{"formula": "Zr2InN", "sg": "P63/mmc", "case": "-0.5% uniaxial strain along [0001]", "xc": "DFT-HSE06", "theoretical band gap [eV]": 0.00}
{"formula": "AcAsO3", "sg": "P21/m", "xc": "r²SCAN shifted to the HSE06 gap", "refractive index at long wavelengths": 2.02, "electronic permittivity": 4.09, "refractive index at 589 nm": 2.07, "birefringence at long wavelengths": 0.056, "birefringence at 589 nm": 0.062, "Abbe number": 33}
{"formula": "MgCdS2", "sg": "P3m1", "case": "holes", "xc": "r²SCAN + SOC", "highest power factor over relaxation time (300 K) [×10¹⁰ W/(m K² s)]": 12, "highest power factor over relaxation time (600 K) [×10¹⁰ W/(m K² s)]": 30, "highest power factor over relaxation time (900 K) [×10¹⁰ W/(m K² s)]": 49}
{"formula": "CoNi2B", "sg": "Cmcm", "xc": "DFT-r2SCAN", "log moment slope with log volume": 1.01, "hydrostatic bulk modulus [GPa]": 232}